Within r²SCAN+SOC, Li2GeSiSe4 (Pmn21) is found to have a spin splitting of the valence band of 0.00 meV, a coefficient α of the SOC-induced valence-band spin splitting of 0.05 eV Å, a spin splitting of the conduction band of 0.00 meV and a conduction-band spin-splitting constant α of 0.10 eV Å.
orthorhombic actinium neptunium oxide Ac₂NpO₆ (No. 58) was studied in r2SCAN, where its net spin moment equals 0.11 μB per atom.
Within MS-B86bl, RhAl3 (Pm-3n) (remark: doubtful: it includes the strain energy of another functional's geometry) is found to have a ΔH_f of -0.64 eV per atom.
trigonal chromium indium oxide CrInO₄ (No. 164) was studied in mBEEF (remark: doubtful: it includes the strain energy of another functional's geometry), where its ΔH_f equals -1.66 eV per atom.
trigonal Mg1 O6 Sn1 Te1 (No. 163) was studied in r2SCAN, where its vibrational Helmholtz free energy at 50 K equals 77 meV/atom, its vibrational Helmholtz free energy at 100 K equals 76 meV/atom, its vibrational Helmholtz free energy at 200 K equals 70 meV/atom, its vibrational Helmholtz free energy at 298 K equals 58 meV/atom, its vibrational Helmholtz free energy at 600 K equals -15 meV/atom and its vibrational Helmholtz free energy at 1000 K equals -164 meV/atom.
Within r2SCAN, tetragonal Zr-Ti-Cu compound ZrTi₂Cu (No. 123) is found to have a C11 of 191 GPa, a C12 of 59.0 GPa, a C13 of 102 GPa, a C33 of 140 GPa, a C44 of 66.3 GPa and a C66 of 47.7 GPa.
monoclinic platinum iridium selenide Pt₅IrSe₁₂ (No. 12) was studied in r²SCAN+rVV10, where its bandgap calculated with spin–orbit coupling (SOC) equals 0.00 eV.
Within r2SCAN, TiRhCu (I4mm) is found to have a G of 54.6 GPa, a Young's modulus E of 149 GPa, a Poisson ratio of 0.37, a D_calc of 8.63 g/cm3, an incompressibility K of 186 GPa and an A_U of 5.9.
Within LDA+SOC, a two-dimensional (2D) nanosheet of hexagonal titanium(IV) selenide (No. 194) (1-layer-thick film) (remark: doubtful) is found to have a workfunction of 5.58 eV.
Within a dielectric-dependent hybrid+SOC, the β-AlGaO₃/β-Al₀.₇₅In₀.₂₅GaO₃ interface grown on β-Ga₂O₃(001) is found to have a conduction band offset ΔE_c (positive if lower in β-AlGaO₃) of -0.484 eV, a calculated band gap E_g of β-AlGaO₃ of 6.044 eV and a calculated band gap E_g of β-Al₀.₇₅In₀.₂₅GaO₃ of 5.496 eV.
Within r²SCAN+rVV10, MgRhBi (I4/mmm) is found to have a ΔH_f of -0.41 eV per atom.
Within r2SCAN, tetragonal La-Cu-Au-Al compound La₂Cu₃AuAl₄ (No. 115) is found to have an Im ε_inter at ħω = 0.5 eV of 66, an Im ε_inter at ħω = 0.75 eV of 44, an Im ε_inter at ħω = 1 eV of 27, an Im ε_inter at ħω = 1.25 eV of 23, an Im ε_inter at ħω = 1.5 eV of 17 and an Im ε_inter at ħω = 2 eV of 13.
C8HF7N2 (P32) was studied in r²SCAN+SOC, where its spin splitting of the valence band equals 0.00 meV and its spin splitting of the conduction band equals 0.00 meV.
Within r2SCAN, tetragonal Ta-Nb-Pt compound Ta₅Nb₄Pt (No. 123) is found to have a C11 of 276 GPa, a C12 of 176 GPa, a C13 of 158 GPa, a C33 of 285 GPa, a C44 of 44.6 GPa and a C66 of 54.5 GPa.
Within r²SCAN+rVV10, C13H15NO2 (P-1) is found to have a G of 5.9 GPa, a Young's modulus E of 15.5 GPa, a Poisson ratio of 0.31, a D_calc of 1.37 g/cm3, an incompressibility K of 12.5 GPa and an A_U of 4.5.
Zn2SSe (P-4m2) was studied in r²SCAN0, where its calculated E_g^dir equals 3.646 eV.